Calculated properties

Compound & Space group & Functional & Result \\
\hline
orthorhombic CaSe$_{4}$Y$_{2}$ & Cmcm & r2SCAN+rVV10 & Ca-site V$_{zz}$ 2.73 ×10²¹ V/m²; EFG asymmetry (Ca) 0.42; modulus of the calcium nuclear quadrupole coupling e²Qq/h 2.69 MHz; highest-frequency Ca NQR line 0.566 MHz; Y-site V$_{zz}$ -2.86 ×10²¹ V/m²; EFG asymmetry (Y) 0.23 \\
monoclinic CuHgS$_{2}$Tl & P2/c & r2SCAN+rVV10 & S-site V$_{zz}$ 6.78 ×10²¹ V/m²; EFG asymmetry (S) 0.39; modulus of the sulfur nuclear quadrupole coupling e²Qq/h 11.4 MHz; highest-frequency S NQR line 5.83 MHz \\